Calculated properties

formula & symmetry & method & remark & net magnetic moment μ [μ_B/atom] \\
\hline
sulvanite-type Cu$_{3}$VSe$_{4}$ & - & r²SCAN+rVV10 & - & 0.00 \\
Mg2 P2 Se6 & R$\bar{3}$ & r²SCAN+rVV10 & - & 0.00 \\
Al3 Fe1 O6 & Cm & r2SCAN & - & 0.00 \\
B1 Be3 Li1 O5 & P1 & r2SCAN & - & 0.00 \\
Cl6 Te1 Tl2 & Fm$\bar{3}$m & r2SCAN & - & 0.00 \\
Ga7 Rb1 & R$\bar{3}$m & r2SCAN & - & 0.00 \\
Fe5 O12 Te2 & P$\bar{1}$ & r²SCAN+U & - & 0.11 \\
K2 O7 Ti3 & P2$_{1}$/m & r²SCAN+rVV10 & - & 0.00 \\
Li6TiI8 & Fm-3m & r2SCAN & the magnetic order is undecided & 0.00 \\
Al1 Ir1 Ti1 & P6$_{3}$/mmc & PBE & - & 0.00 \\
Bi1 Cs3 Pd1 & Cmcm & r²SCAN+rVV10 & - & 0.00 \\
Li1 O4 Tc1 & Fd$\bar{3}$m & r2SCAN & - & 0.00 \\
H5 Si1 Ta4 & P4/nmm & r2SCAN & - & 0.00 \\
Ge1 P2 Pd3 Sr3 & P$\bar{6}$m2 & r²SCAN+rVV10 & - & 0.00 \\
Ba2 F6 O1 Ti1 & Cc & r2SCAN & - & 0.00 \\
In2 Pd9 Sn1 & P4/mmm & r2SCAN & - & 0.00 \\
B1 Ca1 La1 O4 & P$\bar{6}$2m & r2SCAN & - & 0.00 \\
RbGeCl3 & R3m & r²SCAN+rVV10 & - & 0.00 \\
Mg2NF & Pmma & r2SCAN & - & 0.00 \\
rhombohedral AgBiSe$_{2}$ & R$\bar{3}$m & r²SCAN+rVV10 & - & 0.00 \\
YCd3 & Pm-3m & PBE & - & 0.00 \\
Br2 Cl8 I1 Sb1 & P$\bar{1}$ & r²SCAN+rVV10 & - & 0.00 \\
Nb2FeNiSi2 & I-42d & r2SCAN & - & 0.00 \\
Cs3 Cu3 Sb2 & C2/m & HSEsol & - & 0.04 \\
MnAu3B & Pmmn & r2SCAN & the magnetic order is undecided & 0.54 \\
As1 Co1 Zr1 & Pnma & r2SCAN & the magnetic order is undecided & 0.00 \\
Co3 O10 V2 & R$\bar{3}$m & r2SCAN & the magnetic order is undecided & 0.07 \\
Ge1 Na2 Ni2 Si1 & P4mm & PBEsol & - & 0.00 \\
Ag2 Fe1 K1 O8 V2 & P$\bar{3}$ & r2SCAN & - & 0.00 \\
C1 V2 & P$\bar{3}$m1 & r2SCAN & - & 0.00 \\
Co3 Si1 Ta2 & P6$_{3}$/mmc & r2SCAN & - & 0.07 \\
Rh1 Si3 Tb1 & I4mm & r2SCAN & 4f moments left out & 0.00 \\